Calculated properties

Compound  Symmetry  Functional  Remark  Result
Ta4WReTe2  P4mm  r2SCAN+rVV10  -  cell volume 157.2 Å³; number of formula units Z 1
BiSeI  Pnma  PET-OMAD-S (machine-learned potential)  -  cell volume 383.8 Å³; number of atoms in the cell 12; volume per atom 31.98 Å³
YGaO₃  Pm3̄m  mBEEF  -  cell volume (Z = 1) 54.73 Å³
CaZr₂Ir₂  Fmmm  r2SCAN+SOC  -  cell volume 447.8 Å³; number of atoms in the cell 20
AuSbSO₂F₆  P2₁/c  r2SCAN meta-GGA  -  cell volume (44 atoms) 733.9 Å³
Li9Mg3Ir4  Pm-3m  r2SCAN meta-GGA  -  cell volume 217.4 Å³; number of atoms in the cell 16
SiGe₅N₈  Cc  PET-OMat-S+D3(BJ) (machine-learned potential)  -  cell volume 680.4 Å³; number of formula units Z 4; volume per atom 12.15 Å³
TiIr₄Al₅  P4/mmm  r2SCAN meta-GGA  -  cell volume 139.9 Å³; number of atoms in the cell 10
WS₃  Pm3̄m  DFT (PBEsol)  -  cell volume (4 atoms) 99.68 Å³; volume per atom 24.92 Å³
RbAlF₄  P4/mbm  DFT (PBEsol)  -  cell volume (Z = 2) 165.1 Å³
CoPt₂NiAl₄  Cmmm  DFT (PBEsol)  -  cell volume (Z = 2) 206.1 Å³
zincblende BeSe  F4̄3m  DFT (PBEsol)  -  cell volume 135.4 Å³; number of atoms in the cell 8
GeSi₃  Pmn2₁  DFT (PBEsol)  -  cell volume 165.1 Å³; number of atoms in the cell 8; volume per atom 20.64 Å³
ZrV2O6  P21/c  r2SCAN+U  -  cell volume (Z = 4) 371.9 Å³; volume per atom 10.33 Å³
NbZrCN  R3m  MACE-MPA-0 (machine-learned potential)  -  cell volume (hexagonal axes) 141.8 Å³; number of formula units Z 3; volume per atom 11.82 Å³
CrPdAu2  P4/mmm  SevenNet-l3i5 (machine-learned potential)  doubtful: it relaxed to a cell whose proportions differ from the given one's by over 8%  cell volume 67.48 Å³; number of atoms in the cell 4